First-principles data

We ran r2SCAN+U+rVV10 on TlSrMnCl5 (C2/c) and found that its average spin moment m_s per Mn site including the moments it induces is 5 μB.

We ran r2SCAN meta-GGA on Zr3Rh2PtAl3 (P-62m) and found that its average net Bader charge per Zr atom is 1.62 e, its average net Bader charge per Rh atom is -2.65 e, its average net Bader charge per Pt atom is -3.58 e and its average net Bader charge per Al atom is 1.34 e.

When Cs2CuPu3O12 (P-1) is calculated with r2SCAN+U, the Pu 5f orbital occupancy per atom is 4.8, the barycentre of the filled part of the Pu 5f band referenced to the valence band edge E_v is -2.32 eV, the O 2p orbital occupancy per atom is 4.5 and the barycentre of the filled part of the O 2p band referenced to the valence band edge E_v is -2.89 eV.

When NpP2ClO8 (C2/m) is calculated with r2SCAN shifted to the HSE06 gap, the n(0) is 1.92, the clamped-ion dielectric permittivity ε(∞) is 3.67, the optical constant n at 589 nm is 2.29, the long-wavelength Δn is 0.321, the birefringence at a wavelength of 589 nm is 0.659 and the direct absorption onset at α = 1 μm⁻¹ is 2.00 eV.

When AuSbAs (P213) (at a pressure of 4 GPa) is calculated with PBEsol+SOC, the atomic volume is 21.3 Å³/atom.

When conduction electrons in RbK2PdF5 (P4/mbm) is calculated with r2SCAN+SOC (remark: The electrons are so heavy that they may hop rather than move in bands, which the calculation assumes), the 900 K Seebeck coefficient when doped to 1e+18 carriers per cubic centimeter is -813 uV/K, the 900 K Seebeck coefficient when doped to 1e+19 carriers per cubic centimeter is -615 uV/K, the 900 K Seebeck coefficient when doped to 1e+20 carriers per cubic centimeter is -416 uV/K and the 900 K Seebeck coefficient when doped to 1e+21 carriers per cubic centimeter is -211 uV/K.

When Sc2ZrRh5Si2 (P4/mbm) is calculated with r2SCAN meta-GGA, the interband part of Im ε(ω) at a photon energy of 0.5 eV is 42, the interband part of Im ε(ω) at a photon energy of 0.75 eV is 37, the interband part of Im ε(ω) at a photon energy of 1 eV is 28, the interband part of Im ε(ω) at a photon energy of 1.25 eV is 23, the interband part of Im ε(ω) at a photon energy of 1.5 eV is 17 and the interband part of Im ε(ω) at a photon energy of 2 eV is 15.

We ran HSE06+SOC on TiIrZnAl (F-43m) and found that its intrinsic Seebeck coefficient at 600 K with DOS scattering is 268 uV/K and its intrinsic Seebeck coefficient at 900 K with DOS scattering is 127 uV/K.

When Mo6Mn6C (Fd-3m) is calculated with r2SCAN meta-GGA, the E_f is 0.05 eV/atom.

When anosovite-type Ta3N5 is calculated with RPBE (remark: the highest of several in any direction), the LO phonon frequency at Γ is 903 cm⁻¹.

We ran r2SCAN meta-GGA on SrMnAsF (P4/nmm) and found that its average spin moment m_s per Mn site including the moments it induces is 4.48 μB.

We ran r2SCAN shifted to the HSE06 gap on SrCO3 (P21/m) and found that its principal refractive index at 589 nm (axis inclined 21° to c) is 1.51, its refractive index for 589 nm light polarised at an angle of 8° to the b-axis is 1.69 and its refractive index n at 40° from [100] (λ = 589 nm) is 1.70.

When Si on As's site in AuAsO4 (C2/c) is calculated with r2SCAN with HSE06 band edges, the PL FWHM (300 K, electron capture, initial charge 0) is 0.33 eV.

When In2Ti2O7 (C2/m) is calculated with HSE06+BSE, the E_b^exc of the direct-exciton ground state is 0.894 eV, the lowest bright exciton energy is 3.991 eV and the BSE refractive index at 589 nm is 2.118.

We ran a fit to the RPA's screening (on r2SCAN's bands) on ZnTe (P42/mnm) and found that its inverse screening length is 1.15 Å⁻¹.

We ran r2SCAN+rVV10 on tetragonal CuBSe2(110) covered by fcc Cu(110) (remark: this method failed a lab check: work of separation) and found that its work of separation (WoS) is 1.27 J m-2.